DFT results

We ran r2SCAN + spin-orbit coupling on Mg3Al2Si3O12 in Ia-3d and found that its spin splitting of the valence band is 0.00 meV, its linear spin-splitting coefficient for holes is 0.00 eV Å, its conduction-electron spin splitting is 0.00 meV and its spin-splitting coefficient αCB is 0.00 eV Å.
We ran HSE06 + spin-orbit coupling on holes in Ag2HgGeSe3S in Cm and found that its thermopower at 900 K for a doping level of 1e+18 cm⁻³ is 490 μV K⁻¹, its thermopower at 900 K for a doping level of 1e+19 cm⁻³ is 509 μV K⁻¹, its thermopower at 900 K for a doping level of 1e+20 cm⁻³ is 322 μV K⁻¹ and its thermopower at 900 K for a doping level of 1e+21 cm⁻³ is 157 μV K⁻¹.
When YScAsTe in R3m is calculated with r2SCAN+rVV10, the atomic volume is 25 Å^3/atom.
When C3H5N9 in P-1 is calculated with HSE06+BSE, the binding energy of the lowest zero-momentum exciton is 1.599 eV, the EX (lowest bright state) is 3.637 eV and the refractive index at 589 nm including excitonic effects is 1.775.
When LaCdGa2Al in I-4m2 is calculated with DFT (PBEsol), the atomic volume is 21 Å^3/atom.
We ran r2SCAN+rVV10 on InIrSe3 in C2/m and found that its Se 4p-band center vs. VBM (occupied states) is -3.45 eV.
We ran DFT (r2SCAN) on LaGaIrO6 in P-31c and found that its second-order elastic constant C11 is 245 GPa, its second-order elastic constant C12 is 132 GPa, its second-order elastic constant C13 is 103 GPa, its second-order elastic constant C33 is 175 GPa, its second-order elastic constant C44 is 54.8 GPa and its second-order elastic constant C15 is 23.2 GPa.
When lithium indium tungstate in C2/c is calculated with DFT (r2SCAN), the K0 is 101 GPa.
We ran PET-OMat-S (machine-learned potential) on NbAu4 in I4/m and found that its lowest Γ-point phonon frequency excluding acoustic modes (imaginary reported as negative) is 69.22 cm-1.
When F on S's site in CaIn2S4 in Cccm (site 8l at 0.21 0.93 0, in the growth that favours it most) is calculated with r2SCAN with HSE06 band edges (remark: further charges may be stable), the formation energy (charge +1, Fermi level at VBM) is -0.39 eV, the formation energy (charge 0, Fermi level at VBM) is 1.80 eV and the formation energy (charge -1, Fermi level at VBM) is 3.87 eV.
We ran TASK on Li2CuGaF6 in C2/m and found that its calculated E_gap is 4.0 eV.
When a dolomite-type SrSn(BO3)2(10-14) slab is calculated with band alignment in G0W0 (on r2SCAN's bands) (remark: about 0.9 eV more on a face of like energy), the G0W0 ionization potential of the most stable surface is 8.79 eV and the E_vac − E_CBM (G0W0, most stable face) is 1.77 eV.